DFT results

HSE06+D3 run on Nb2O5 [P-1], at 4 GPa finished: theoretical minimum vertical band gap = 4.400 eV, harmonic average of the effective mass of holes over crystal directions = 2.066 m_e [measured: Nb2O5 (orthorhombic, Pbam) at ambient pressure: band gap 3.5 eV]